r2SCAN meta-GGA gives VMnGa (I4mm, #107) a shear modulus of 77.1 GPa, an elastic modulus of 186 GPa, a Poisson ratio of 0.20, a ρ_calc of 6.87 g/cm^3, a bulk modulus (K) of 104 GPa and an A^U of 0.87.
r2SCAN meta-GGA predicts that VWMoCr (F-43m, #216) has a shear modulus of 102 GPa, an elastic modulus of 259 GPa, a Poisson ratio of 0.27, a ρ_calc of 11.2 g/cm^3, a bulk modulus (K) of 186 GPa and an A^U of 0.41.
r2SCAN meta-GGA predicts that AuZnIn2 (Amm2, #38) has a shear modulus of 22.3 GPa, an elastic modulus of 60.3 GPa, a Poisson ratio of 0.35, a ρ_calc of 9.83 g/cm^3, a bulk modulus (K) of 64.1 GPa and an A^U of 0.84.
r2SCAN meta-GGA predicts that HfCo3Al2 (P-3m1, #164) has a shear modulus of 105 GPa and an elastic modulus of 259 GPa.
r2SCAN meta-GGA gives Y10Sn3Te3 (P-62m, #189) a shear modulus of 38.8 GPa, an elastic modulus of 97.0 GPa, a Poisson ratio of 0.25, a ρ_calc of 6.05 g/cm^3, a bulk modulus (K) of 63.9 GPa and an A^U of 0.11.
r2SCAN meta-GGA gives Ca3LaP2N (Immm) a shear modulus of 41.7 GPa, an elastic modulus of 103 GPa, a Poisson ratio of 0.24, a ρ_calc of 3.32 g/cm^3, a bulk modulus (K) of 66.4 GPa and an A^U of 0.27.
r2SCAN+rVV10 gives C3H4LiN7O (P-1, #2) a shear modulus of 10.9 GPa, an elastic modulus of 29.3 GPa, a Poisson ratio of 0.35, a ρ_calc of 1.74 g/cm^3, a bulk modulus (K) of 23.8 GPa and an A^U of 19.
r2SCAN meta-GGA predicts that Zr3Co2RuGa3 (P-62m, #189) has a shear modulus of 68.4 GPa, an elastic modulus of 178 GPa, a Poisson ratio of 0.30, a ρ_calc of 8.12 g/cm^3, a bulk modulus (K) of 150 GPa and an A^U of 0.11.
r2SCAN meta-GGA gives La6AgIn (I4/mmm, #139) a shear modulus of 17.1 GPa, an elastic modulus of 44.6 GPa, a Poisson ratio of 0.30, a ρ_calc of 6.71 g/cm^3, a bulk modulus (K) of 37.2 GPa and an A^U of 0.45.
r2SCAN+U gives Cu3Ni2SbO6 (C2/m, #12) a shear modulus of 52 GPa and an elastic modulus of 140 GPa.
r2SCAN meta-GGA gives Ti2ReB2 (P4/mbm, #127) a shear modulus of 203 GPa and an elastic modulus of 485 GPa.
r2SCAN meta-GGA predicts that HfTaSb (I4/mmm, #139) has a shear modulus of 41.6 GPa, an elastic modulus of 114 GPa, a Poisson ratio of 0.37, a ρ_calc of 12.8 g/cm^3, a bulk modulus (K) of 139 GPa and an A^U of 6.0.
r2SCAN meta-GGA predicts that HfZrW4 (F-43m) has a shear modulus of 97.1 GPa, an elastic modulus of 255 GPa, a Poisson ratio of 0.31, a ρ_calc of 15.2 g/cm^3, a bulk modulus (K) of 227 GPa and an A^U of 0.07.
r2SCAN meta-GGA gives InCrTeO6 (P-31c) a shear modulus of 88 GPa and an elastic modulus of 225 GPa.
r2SCAN+rVV10 gives ScZr3C3 (C2/m, #12) a shear modulus of 98 GPa and an elastic modulus of 241 GPa.
r2SCAN meta-GGA gives TiRuSi (Pnma) a shear modulus of 83.4 GPa, an elastic modulus of 220 GPa, a Poisson ratio of 0.32, a ρ_calc of 6.79 g/cm^3, a bulk modulus (K) of 197 GPa and an A^U of 0.84.